First-principles data

| crystal | symmetry | method | result |
|---|---|---|---|
| TaWC | P3m1 | SevenNet-l3i5 (machine-learned potential) | conventional cell volume (3 atoms) 40.62 Å³; volume per atom 13.54 Å³ |
| ZrTi₃O₈ | P2 | r2SCANh | volume of the conventional unit cell 128.0 Å³; number of atoms in the cell 12; volume per atom 10.67 Å³ |
| zinc-blende AgCl | - | PBEsol | unit cell volume 203.6 Å³; number of atoms in the cell 8 |
| WRe₇ | Pmmm | SevenNet-0 (machine-learned potential) | cell volume (8 atoms) 121.3 Å³ |
| AgZnF₃ | Pnma | HSE06 | unit cell volume (20 atoms) 255.8 Å³ |
| RhHgTl₃ | C2/m | r2SCAN+rVV10 | conventional cell volume (20 atoms) 473.6 Å³ |
| Ba3Zn2Sn2Pb2 | Cm | MACE-MPA-0 (machine-learned potential) | volume of the conventional unit cell 617.6 Å³; number of atoms in the cell 18 |
| inverse spinel CoGa₂O₄ | Imma | revPBE | unit-cell volume (Z = 4) 302.1 Å³ |
| Mg₃Zn₂Te₅ | I-4m2 | PBEsol | conventional cell volume 622.6 Å³; number of formula units Z 2; volume per atom 31.13 Å³ |
| BaCu2SnSe4 | Ama2 | HSE06 | unit cell volume 861.4 Å³; number of atoms in the cell 32 |
| TiGeO₄ | I-4m2 | MS0 | cell volume V 132.7 Å³; number of atoms in the cell 12 |
| Hf₃InO | Cmcm | MACE-MPA-0 (machine-learned potential) | volume of the unit cell 351.8 Å³; number of formula units Z 4 |